First-principles data

VAlF₅(001) (Immm) (3.8 Å film) was studied in PBEsol+DMFT, where its largest lasting moment of a d shell in the paramagnet equals 2.988 μB and its largest instantaneous moment of a d shell equals 3.011 μB.